Calculated properties

- 1L HfS2 contacted by Ti(10-11): r2SCAN+rVV10 with HSE06 band edges (remark: the sheet didn't stay whole; this method failed a lab check: a barrier's change between two contacts, against spectra) electron barrier height 0.515 eV, hole barrier height 1.54 eV
- Na2Te2O5 (space group C2/c): r2SCAN highest LO frequency of the IR-active modes 801 cm-1